At the r²SCAN level, Ti3Ir2Ga3 (space group P-62m) shows an imaginary part of the interband dielectric function at 3 eV of 20 and an imaginary part of the interband dielectric function at 5 eV of 12. According to r²SCAN, Mg<sub>5</sub>PdZn<sub>4</sub> (space group P4/mmm) has an imaginary part of the interband dielectric function at 3 eV of 7.2 and an imaginary part of the interband dielectric function at 5 eV of 1.8. At the r²SCAN level, TiPd3Al (space group Cmcm) shows an imaginary part of the interband dielectric function at 3 eV of 16 and an imaginary part of the interband dielectric function at 5 eV of 7.6. According to r²SCAN, Zr3Pd3Zn2 (space group P63/mcm) has an imaginary part of the interband dielectric function at 3 eV of 14 and an imaginary part of the interband dielectric function at 5 eV of 9.5. According to r²SCAN, CaCuZn<sub>3</sub> (space group Cmcm) has an imaginary part of the interband dielectric function at 3 eV of 3.0 and an imaginary part of the interband dielectric function at 5 eV of 4.5. According to r²SCAN, Sc<sub>2</sub>SnC (space group P6<sub>3</sub>/mmc) has an imaginary part of the interband dielectric function at 0.5 eV of 0.83, an imaginary part of the interband dielectric function at 0.75 eV of 4.0, an imaginary part of the interband dielectric function at 1 eV of 11, an imaginary part of the interband dielectric function at 1.25 eV of 18, an imaginary part of the interband dielectric function at 1.5 eV of 24 and an imaginary part of the interband dielectric function at 2 eV of 17. At the r²SCAN level, CaY<sub>2</sub>Pd<sub>3</sub> (space group P4/mmm) shows an imaginary part of the interband dielectric function at 3 eV of 5.3 and an imaginary part of the interband dielectric function at 5 eV of 8.6. At the r²SCAN level, Ag<sub>5</sub>Au<sub>7</sub> (space group C2/m) shows an imaginary part of the interband dielectric function at 0.5 eV of 108, an imaginary part of the interband dielectric function at 0.75 eV of 29, an imaginary part of the interband dielectric function at 1 eV of 12, an imaginary part of the interband dielectric function at 1.25 eV of 5.9, an imaginary part of the interband dielectric function at 1.5 eV of 3.4 and an imaginary part of the interband dielectric function at 2 eV of 1.5. According to r²SCAN, Ca<sub>2</sub>Mg<sub>3</sub>Zn<sub>3</sub>Ge<sub>3</sub> (space group P-62m) has an imaginary part of the interband dielectric function at 0.5 eV of 11, an imaginary part of the interband dielectric function at 0.75 eV of 22, an imaginary part of the interband dielectric function at 1 eV of 19, an imaginary part of the interband dielectric function at 1.25 eV of 10, an imaginary part of the interband dielectric function at 1.5 eV of 9.4 and an imaginary part of the interband dielectric function at 2 eV of 14. At the r²SCAN level, TaAgAu<sub>4</sub> (space group P4/mmm) shows an imaginary part of the interband dielectric function at 3 eV of 12 and an imaginary part of the interband dielectric function at 5 eV of 6.1. At the r2SCAN+rVV10 level, BaRhPtBi<sub>2</sub> (space group P2<sub>1</sub>/m) shows an imaginary part of the interband dielectric function at 3 eV of 9.0 and an imaginary part of the interband dielectric function at 5 eV of 9.2. According to r²SCAN, Heusler Ni<sub>2</sub>HfAl (space group Fm-3m) has an imaginary part of the interband dielectric function at 0.5 eV of 39, an imaginary part of the interband dielectric function at 0.75 eV of 52, an imaginary part of the interband dielectric function at 1 eV of 27, an imaginary part of the interband dielectric function at 1.25 eV of 13, an imaginary part of the interband dielectric function at 1.5 eV of 9.7 and an imaginary part of the interband dielectric function at 2 eV of 9.4. At the r²SCAN level, PdPt<sub>2</sub>B<sub>2</sub> (space group Cc) shows an imaginary part of the interband dielectric function at 3 eV of 15 and an imaginary part of the interband dielectric function at 5 eV of 11. At the r²SCAN level, NbFeRh2 (space group P4/mmm) shows an imaginary part of the interband dielectric function at 3 eV of 30 and an imaginary part of the interband dielectric function at 5 eV of 9.3. According to r²SCAN, ScHfAs<sub>2</sub> (space group I4<sub>1</sub>/amd) has an imaginary part of the interband dielectric function at 0.5 eV of 25, an imaginary part of the interband dielectric function at 0.75 eV of 9.1, an imaginary part of the interband dielectric function at 1 eV of 6.8, an imaginary part of the interband dielectric function at 1.25 eV of 6.4, an imaginary part of the interband dielectric function at 1.5 eV of 6.6 and an imaginary part of the interband dielectric function at 2 eV of 8.3. According to r²SCAN, YB2C2 (space group I4/mcm) has an imaginary part of the interband dielectric function at 3 eV of 6.6 and an imaginary part of the interband dielectric function at 5 eV of 4.0.